Computed values

crystal & symmetry & system & method & result & experiment \\
\hline
Sc2Pt9Ag intermetallic & P4/mmm & - & r²SCAN & CIELAB lightness L* 84; color coordinate a* -7; b* value -2; C* value in CIELAB color space 7 & - \\
YZn3 & Pnma & - & r²SCAN & temperature coefficient of resistance (TCR) at 300 K 0.35 % per K; resistivity ρ at T = 77 K 6.6 μΩ·cm; resistivity of a 8 nm nanowire along the most favorable of the three axes at 300 K 45 μΩ·cm; current-weighted electron mean free path at 300 K 5.4 nm; Drude momentum relaxation time at 300 K 9.7 fs; Wiedemann–Franz estimate of κe at T = 300 K 20 W m-1 K-1 & - \\
C8H6N6NiZn & C2/c & - & r2SCAN+rVV10 and r2SCAN & strongest IR peak position 2217 cm⁻¹; IR intensity of the most intense mode 834 km/mol; IR intensity summed over all modes 2795 km/mol; frequency of the highest polar LO mode 3119 cm⁻¹ & - \\
NiSb2(010) [Pnnm] covered by PdSi(011) [Pnma] & - & - & r2SCAN+rVV10 & work of interfacial separation 1.53 J/m^2; minimum distance across the interface d_min 2.18 Å; contact potential difference 0.143 eV & - \\
zirconium cobalt silicide (Zr2CoSi) & Pmc21 & - & SevenNet-l3i5 (machine-learned potential) & lowest Γ-point phonon frequency excluding acoustic modes (imaginary reported as negative) 73.48 cm⁻¹ & - \\
Heusler Ru2MnSb & - & - & PBEsol & length of lattice vector a 6.161 Å; theoretical density 10.76 g/cm³; ⟨dNN⟩ 2.668 Å & a = 6.2 Å (L2_1) \\
InSe(0001) [R3m] covered by TmIn3(111) [Pm-3m] & - & - & r2SCAN+rVV10 & minimum distance across the interface d_min 3.12 Å; interfacial dipole -0.214 eV & - \\
scandium gallium oxide (Sc3GaO6) & R-3 & Sc self-interstitial (Sc(i)) & HSE06 & (1+/0) defect level above the top of the valence band 5.48 eV; (1+/0) defect level below the bottom of the conduction band 0.78 eV & - \\